r²SCAN run on CN2Ti2V (space group Immm) finished: mass density = 5.45 g/cc, formation energy with respect to competing phases = 47 meV/atom, E_coh per atom = 6.66 eV/atom, total density of states (TDOS) at E_F = 0.23 per eV per atom
PBEsol run on SrCaBi3 (space group C2/c) finished: mass density = 7.612 g/cc, mean nearest-neighbor separation = 3.296 Å, lattice parameter a = 9.110 Å, unit-cell parameter b = 9.270 Å, unit-cell parameter c = 8.958 Å, β angle of the conventional unit cell = 119.5 deg
r²SCAN+rVV10 run on amorphous Sn77Zn13Mg10 oxide (remark: a learned potential made the glass) finished: ρ = 6.210 g/cc, Young's modulus = 116.211 GPa, avg. CN of cations = 5.601, bond length (mean) = 2.057 Å, per-atom formation energy = -1.810 eV/atom
r²SCAN+U run on NiFeHfO5 (space group Pc) finished: mass density = 6.97 g/cc, formation energy with respect to competing phases = 65 meV/atom
r²SCAN+rVV10 run on amorphous Ti30Ga29Ge21Si20 oxide (remark: a learned potential made the glass) finished: ρ = 3.736 g/cc, Young's modulus = 78.275 GPa, avg. CN of cations = 4.514, bond length (mean) = 1.817 Å, per-atom formation energy = -2.506 eV/atom
r²SCAN run on Ca4GeO6 (space group R-3c) finished: mass density = 4.02 g/cc, formation energy with respect to competing phases = 84 meV/atom, E_coh per atom = 5.52 eV/atom
r²SCAN run on AlO2Pd (space group R-3m) finished: mass density = 6.63 g/cc, formation energy with respect to competing phases = -11 meV/atom, E_coh per atom = 5.57 eV/atom, total density of states (TDOS) at E_F = 0.11 per eV per atom
r²SCAN run on InMo2Sn3 (space group Fmm2) finished: mass density = 8.766 g/cc, mean nearest-neighbor separation = 2.830 Å, lattice parameter a = 5.372 Å, unit-cell parameter b = 9.714 Å, unit-cell parameter c = 9.625 Å, ⟨d⟩ from the In site to its 15 NNs = 3.296 Å
r²SCAN run on Ag5As2NaS8 (space group Pm) finished: mass density = 4.364 g/cc, mean nearest-neighbor separation = 2.325 Å, lattice parameter a = 6.578 Å, unit-cell parameter b = 8.026 Å, unit-cell parameter c = 6.982 Å, β angle of the conventional unit cell = 90.97 deg
r²SCAN+rVV10 run on Ca6PdSi2 (space group P-62m) finished: mass density = 2.73 g/cc, formation energy with respect to competing phases = 104 meV/atom, E_coh per atom = 3.48 eV/atom, total density of states (TDOS) at E_F = 0.72 per eV per atom
r²SCAN run on Ba3CrO5 (space group P4/mmm) finished: mass density = 6.18 g/cc, formation energy with respect to competing phases = 75 meV/atom, E_coh per atom = 5.36 eV/atom
r²SCAN run on F4Ge (space group I-43m) finished: mass density = 3.15 g/cc, formation energy with respect to competing phases = -601 meV/atom, E_coh per atom = 4.01 eV/atom [experimental value: density = 3.148 g/cm³ (solid)]
r²SCAN run on Mg2SiSe4 (space group Pnma) finished: mass density = 3.99 g/cc, formation energy with respect to competing phases = -19 meV/atom, E_coh per atom = 3.69 eV/atom
r²SCAN run on CoMo2Rh (space group Pmmn) finished: mass density = 10.76 g/cc, mean nearest-neighbor separation = 2.644 Å, lattice parameter a = 4.333 Å, unit-cell parameter b = 5.342 Å, unit-cell parameter c = 4.717 Å, mean Co–neighbor distance (12 nearest neighbors) = 2.678 Å
r²SCAN run on As2MnMo (space group P2_1/m) finished: mass density = 7.52 g/cc, formation energy with respect to competing phases = 11 meV/atom, E_coh per atom = 4.02 eV/atom, total density of states (TDOS) at E_F = 0.20 per eV per atom
r²SCAN+rVV10 run on non-crystalline Si0.77Al0.15Na0.08O1.81 (remark: a learned potential made the glass) finished: ρ = 2.305 g/cc, Young's modulus = 63.312 GPa, avg. CN of cations = 4.162, bond length (mean) = 1.735 Å, per-atom formation energy = -2.959 eV/atom